Within r2SCAN, rock-salt CdS (Fm-3m) is found to have a hull distance of 80 meV atom⁻¹, a cohesion energy of 2.74 eV per atom and a mass per unit volume of 5.92 g cm⁻³. When CdS (P63mc) is measured, the cohesive energy is 132 kcal/mol, or 2.86 eV per atom. When CdS (phase not stated) is measured, the density is 4.82 g/cm³ (single crystal, hexagonal, class 6mm).